DFT results

With r2SCAN+rVV10, we obtain for the thallium copper hafnium telluride TlCuHfTe3 (Pnma, no. 62) a magnetic moment per formula unit of 0.00 μB.
Calculations on FeRh4Al3 (I4/mmm) with DFT (r2SCAN) yield a total spin moment per formula unit of 0.00 μB.
With hybrid DFT (HSE06), we obtain for W3Mn intermetallic (Cmmm, no. 65) (remark: another spin order may be lower) a total spin moment of 3.27 μB per formula unit.
With DFT (PBEsol), we obtain for the cobalt platinum boride CoPtB (Fmmm, no. 69) (remark: another spin order may be lower) a magnetic moment of 1.02 μB per formula unit.
Calculations on Fe2CoAl4 (I4/mmm) with DFT (r2SCAN) yield a total spin moment of 2.15 μB/formula unit.
Calculations on Li6NIBr2 (C2/m, no. 12) with DFT (r2SCAN) yield a total magnetic moment of 0.00 μB per formula unit.
With r2SCAN+U+rVV10, we obtain for C14H18Co2N2O14 (P-1, no. 2) a total magnetic moment of 0.00 μB/formula unit.
With DFT (r2SCAN), we obtain for the barium scandium gallium selenide Ba2ScGaSe5 (Cmc2_1, no. 36) a total magnetic moment of 0.00 μB per formula unit.
With DFT (r2SCAN), we obtain for Th6Pt4Sn3 intermetallic (I4/mcm, no. 140) a net magnetic moment of 0.00 μB per formula unit.
Calculations on the iron silicide FeSi (C2/m, no. 12) with revPBE yield a magnetic moment per formula unit of 1.11 μB.
Calculations on Co3PdNi2 (P4/mmm) with DFT (r2SCAN) (remark: another spin order may be lower) yield a magnetic moment per formula unit of 7.45 μB.
Calculations on the radium manganese ruthenium oxide Ra3Mn2RuO9 (R3m, no. 160) with r2SCAN+U yield a total spin moment of 0.00 μB per formula unit.